r2SCAN+rVV10 run on ordered Ba0.5Ca0.5Te2 (No. 125), temperature: 300 K finished: frequency at which the normalised accumulated lattice thermal conductivity reaches 50% = 34 cm-1, frequency at which the normalised accumulated lattice thermal conductivity reaches 90% = 76 cm-1
r²SCAN run on Cu2BeSiSe4 (I-42m), at 600 K finished: frequency at which the normalised accumulated lattice thermal conductivity reaches 50% = 41 cm-1, frequency at which the normalised accumulated lattice thermal conductivity reaches 90% = 104 cm-1
r²SCAN run on Al5C3N (No. 186), temperature: 300 K finished: frequency at which the normalised accumulated lattice thermal conductivity reaches 50% = 149 cm-1, frequency at which the normalised accumulated lattice thermal conductivity reaches 90% = 352 cm-1
r²SCAN run on calcium tetraborate (No. 31), temperature: 300 K finished: frequency at which the normalised accumulated lattice thermal conductivity reaches 50% = 137 cm-1, frequency at which the normalised accumulated lattice thermal conductivity reaches 90% = 562 cm-1
r²SCAN run on Zn3V2O8 (Cmce), at 300 K finished: frequency at which the normalised accumulated lattice thermal conductivity reaches 50% = 57 cm-1, frequency at which the normalised accumulated lattice thermal conductivity reaches 90% = 176 cm-1
r2SCAN+U run on CuCoGaO4 (No. 74), temperature: 300 K finished: frequency at which the normalised accumulated lattice thermal conductivity reaches 50% = 71 cm-1, frequency at which the normalised accumulated lattice thermal conductivity reaches 90% = 163 cm-1
r2SCAN+rVV10 run on BaSrAs4 (Pm), at 600 K finished: frequency at which the normalised accumulated lattice thermal conductivity reaches 50% = 43 cm-1, frequency at which the normalised accumulated lattice thermal conductivity reaches 90% = 101 cm-1
r2SCAN+rVV10 run on fibrous red P (P-1), at 600 K finished: frequency at which the normalised accumulated lattice thermal conductivity reaches 50% = 74 cm-1, frequency at which the normalised accumulated lattice thermal conductivity reaches 90% = 204 cm-1
r2SCAN+rVV10 run on Sr5Si2P6 (No. 55), temperature: 600 K finished: frequency at which the normalised accumulated lattice thermal conductivity reaches 50% = 56 cm-1, frequency at which the normalised accumulated lattice thermal conductivity reaches 90% = 185 cm-1
r²SCAN run on AgF3 (Pnma), at 300 K finished: frequency at which the normalised accumulated lattice thermal conductivity reaches 50% = 76 cm-1, frequency at which the normalised accumulated lattice thermal conductivity reaches 90% = 447 cm-1
r²SCAN run on Zn2SiO4 (I-42m), at 600 K finished: frequency at which the normalised accumulated lattice thermal conductivity reaches 50% = 58 cm-1, frequency at which the normalised accumulated lattice thermal conductivity reaches 90% = 117 cm-1
r²SCAN run on ZnAlAsS (No. 160), temperature: 300 K finished: frequency at which the normalised accumulated lattice thermal conductivity reaches 50% = 54 cm-1, frequency at which the normalised accumulated lattice thermal conductivity reaches 90% = 114 cm-1
r2SCAN+rVV10 run on GaAl2Sb3 (No. 9), temperature: 300 K finished: frequency at which the normalised accumulated lattice thermal conductivity reaches 50% = 35 cm-1, frequency at which the normalised accumulated lattice thermal conductivity reaches 90% = 81 cm-1
r2SCAN+rVV10 run on Ga2CrS4 (No. 2), temperature: 300 K finished: frequency at which the normalised accumulated lattice thermal conductivity reaches 50% = 67 cm-1, frequency at which the normalised accumulated lattice thermal conductivity reaches 90% = 122 cm-1
r²SCAN run on Ag2ScAlO4 (No. 164), temperature: 300 K finished: frequency at which the normalised accumulated lattice thermal conductivity reaches 50% = 104 cm-1, frequency at which the normalised accumulated lattice thermal conductivity reaches 90% = 290 cm-1
r²SCAN run on Mn2CoGe (Imm2), at 300 K finished: frequency at which the normalised accumulated lattice thermal conductivity reaches 50% = 99 cm-1, frequency at which the normalised accumulated lattice thermal conductivity reaches 90% = 199 cm-1